Ca2ScTaO6 (P21/c), holes
functional: r²SCAN + spin-orbit coupling
Seebeck coefficient S at room temperature and doping concentration 1e+18 cm⁻³: 703 μV/K
Seebeck coefficient S at room temperature and doping concentration 1e+19 cm⁻³: 506 μV/K
Seebeck coefficient S at room temperature and doping concentration 1e+20 cm⁻³: 318 μV/K
Seebeck coefficient S at room temperature and doping concentration 1e+21 cm⁻³: 168 μV/K

RuTaSb (#216), p-type carriers
functional: r²SCAN + spin-orbit coupling
remark: The undoped crystal's own electrons and holes change the coefficient by 10 μV/K or more up to 10¹⁹ per cm³ at 900 K, and the second set's often at heavier doping and lower temperature too. Those values hang on the gap, and on giving electrons and holes the same relaxation time. HSE06 gives these bands a gap of 1.27 eV
Seebeck coefficient S at room temperature and doping concentration 1e+18 cm⁻³: 582 μV/K
Seebeck coefficient S at room temperature and doping concentration 1e+19 cm⁻³: 385 μV/K
Seebeck coefficient S at room temperature and doping concentration 1e+20 cm⁻³: 201 μV/K
Seebeck coefficient S at room temperature and doping concentration 1e+21 cm⁻³: 81 μV/K

ordered In₀.₂₅Al₀.₇₅Te (#186), p-type carriers
functional: HSE06 + spin-orbit coupling
Seebeck coefficient S at room temperature and doping concentration 1e+18 cm⁻³: 424 μV/K
Seebeck coefficient S at room temperature and doping concentration 1e+19 cm⁻³: 227 μV/K

Ca2SnS4 (Pnma), holes
functional: r²SCAN + spin-orbit coupling
Seebeck coefficient S at room temperature and doping concentration 1e+18 cm⁻³: 555 μV/K
Seebeck coefficient S at room temperature and doping concentration 1e+19 cm⁻³: 361 μV/K
Seebeck coefficient S at room temperature and doping concentration 1e+20 cm⁻³: 192 μV/K
Seebeck coefficient S at room temperature and doping concentration 1e+21 cm⁻³: 68 μV/K

chalcopyrite zinc tin antimonide, p-type carriers
functional: r²SCAN + spin-orbit coupling
remark: The undoped crystal's own electrons and holes change the coefficient by 10 μV/K or more up to 10¹⁸ per cm³ at 300 K, up to 10¹⁹ at 600 K and up to 10²⁰ at 900 K, and the second set's often at heavier doping and lower temperature too. Those values, of which some even have their sign reversed, hang on the gap, and on giving electrons and holes the same relaxation time. r2SCAN usually makes a gap too narrow
Seebeck coefficient S at room temperature and doping concentration 1e+18 cm⁻³: 166 μV/K
Seebeck coefficient S at room temperature and doping concentration 1e+19 cm⁻³: 183 μV/K
Seebeck coefficient S at room temperature and doping concentration 1e+20 cm⁻³: 63 μV/K

Y3AsO7 (Cmcm), holes
functional: r²SCAN + spin-orbit coupling
Seebeck coefficient S at room temperature and doping concentration 1e+18 cm⁻³: 566 μV/K
Seebeck coefficient S at room temperature and doping concentration 1e+19 cm⁻³: 369 μV/K
Seebeck coefficient S at room temperature and doping concentration 1e+20 cm⁻³: 183 μV/K
Seebeck coefficient S at room temperature and doping concentration 1e+21 cm⁻³: 56 μV/K

Na2Cd3(P2O7)2 (P-1), holes
functional: HSE06 + spin-orbit coupling
remark: The holes are so heavy that they may hop rather than move in bands, which the calculation assumes
Seebeck coefficient S at room temperature and doping concentration 1e+18 cm⁻³: 706 μV/K
Seebeck coefficient S at room temperature and doping concentration 1e+19 cm⁻³: 508 μV/K
Seebeck coefficient S at room temperature and doping concentration 1e+20 cm⁻³: 311 μV/K
Seebeck coefficient S at room temperature and doping concentration 1e+21 cm⁻³: 122 μV/K

Al₄B₆O₁₅ (#146), CB electrons
functional: HSE06 + spin-orbit coupling
Seebeck coefficient S at room temperature and doping concentration 1e+18 cm⁻³: -428 μV/K
Seebeck coefficient S at room temperature and doping concentration 1e+19 cm⁻³: -235 μV/K
Seebeck coefficient S at room temperature and doping concentration 1e+20 cm⁻³: -81 μV/K

BaPtF6 (R-3m), holes
functional: r²SCAN + spin-orbit coupling
remark: The holes are so heavy that they may hop rather than move in bands, which the calculation assumes
Seebeck coefficient S at room temperature and doping concentration 1e+18 cm⁻³: 822 μV/K
Seebeck coefficient S at room temperature and doping concentration 1e+19 cm⁻³: 623 μV/K
Seebeck coefficient S at room temperature and doping concentration 1e+20 cm⁻³: 425 μV/K
Seebeck coefficient S at room temperature and doping concentration 1e+21 cm⁻³: 224 μV/K

In₂Ca (#194), CB electrons
functional: HSE06 + spin-orbit coupling
Seebeck coefficient S at room temperature and doping concentration 1e+18 cm⁻³: -12 μV/K
Seebeck coefficient S at room temperature and doping concentration 1e+19 cm⁻³: -12 μV/K
Seebeck coefficient S at room temperature and doping concentration 1e+20 cm⁻³: -13 μV/K
Seebeck coefficient S at room temperature and doping concentration 1e+21 cm⁻³: -19 μV/K

CdPbOCl₂ (#14), CB electrons
functional: r²SCAN + spin-orbit coupling
Seebeck coefficient S at room temperature and doping concentration 1e+18 cm⁻³: -578 μV/K
Seebeck coefficient S at room temperature and doping concentration 1e+19 cm⁻³: -382 μV/K
Seebeck coefficient S at room temperature and doping concentration 1e+20 cm⁻³: -205 μV/K
Seebeck coefficient S at room temperature and doping concentration 1e+21 cm⁻³: -76 μV/K

CoTaGe (#62), CB electrons
functional: HSE06 + spin-orbit coupling
Seebeck coefficient S at room temperature and doping concentration 1e+18 cm⁻³: 10 μV/K
Seebeck coefficient S at room temperature and doping concentration 1e+19 cm⁻³: 10 μV/K
Seebeck coefficient S at room temperature and doping concentration 1e+20 cm⁻³: 9 μV/K
Seebeck coefficient S at room temperature and doping concentration 1e+21 cm⁻³: -12 μV/K

Ag₆SiO₈S (#141), p-type carriers
functional: HSE06 + spin-orbit coupling
Seebeck coefficient S at room temperature and doping concentration 1e+18 cm⁻³: 518 μV/K
Seebeck coefficient S at room temperature and doping concentration 1e+19 cm⁻³: 321 μV/K
Seebeck coefficient S at room temperature and doping concentration 1e+20 cm⁻³: 143 μV/K

MgTi₂O₁₀P₂ (#14), p-type carriers
functional: HSE06 + spin-orbit coupling
Seebeck coefficient S at room temperature and doping concentration 1e+18 cm⁻³: 723 μV/K
Seebeck coefficient S at room temperature and doping concentration 1e+19 cm⁻³: 525 μV/K
Seebeck coefficient S at room temperature and doping concentration 1e+20 cm⁻³: 330 μV/K
Seebeck coefficient S at room temperature and doping concentration 1e+21 cm⁻³: 150 μV/K

Ta₂Zn₂O₇ (#12), p-type carriers
functional: r²SCAN + spin-orbit coupling
Seebeck coefficient S at room temperature and doping concentration 1e+18 cm⁻³: 704 μV/K
Seebeck coefficient S at room temperature and doping concentration 1e+19 cm⁻³: 506 μV/K
Seebeck coefficient S at room temperature and doping concentration 1e+20 cm⁻³: 309 μV/K
Seebeck coefficient S at room temperature and doping concentration 1e+21 cm⁻³: 130 μV/K

tetragonal indium monotelluride, CB electrons
functional: HSE06 + spin-orbit coupling
Seebeck coefficient S at room temperature and doping concentration 1e+18 cm⁻³: -302 μV/K
Seebeck coefficient S at room temperature and doping concentration 1e+19 cm⁻³: -251 μV/K
Seebeck coefficient S at room temperature and doping concentration 1e+20 cm⁻³: -101 μV/K
Seebeck coefficient S at room temperature and doping concentration 1e+21 cm⁻³: -39 μV/K